First-principles data

BC2N (space group R3m) | DFT (r2SCAN) | net magnetic moment: 0.00 μB per formula unit
YRuF6 (space group R-3) | DFT (r2SCAN) | magnetic moment per formula unit: 1.00 μB